- monoclinic Co1 Fe3 Pt2 [C2/m]: AM05+SOC density of states within about 0.2 eV of the Fermi level 0.961 states/eV per atom, largest spin moment on one atom 2.694 μB, largest orbital moment on one atom, in size 0.078 μB